Computed values

## VZn3 (Pm-3m, cubic)
GGA-PBE results
net moment per formula unit: 0.00 μB

## La5V2O12 (C2, monoclinic)
r2SCAN+U results
total magnetic moment: 1.00 μB/formula unit

## scheelite-type lutetium vanadate
r2SCAN+U results
total spin moment: 0.00 μB per formula unit

## U3Si5B7 (Pm, monoclinic)
r²SCAN results
remark: the magnetic order is undecided
magnetic moment per formula unit: 0.00 μB

## Ba3GaTiN4 (P21/c, monoclinic)
r²SCAN results
M_tot per f.u.: 0.00 μB

## HfMo7 (Im-3m)
r²SCAN results
net magnetic moment: 0.00 μB/formula unit

## Eu5Si2Bi2 (Cmce)
PBE+U results
remark: another spin order may be lower
magnetic moment per formula unit: 36.19 μB

## HfVO4 (Cmmm)
SCAN results
remark: other calculations of this phase find no net moment
magnetic moment: 1.00 μB/formula unit